Simulation summary

* I4/mcm V5Si3(110) on P-3m1 Mg3Sb2(0001): r2SCAN+rVV10 shortest distance across 2.66 Å, interface dipole 0.49 eV
* TaTe4(100) [P4/mcc]/MgO(100) [Fm-3m] interface: r2SCAN+rVV10 shortest distance across 3.13 Å, interface dipole 0.0584 eV